Simulation summary

MgSnF6 (space group Fm-3m) / MACE-MPA-0 (machine-learned potential) / longitudinal speed of sound in a polycrystal 6.164 km/s / transverse speed of sound in a polycrystal 3.513 km/s / elastic Debye temperature 460.2 K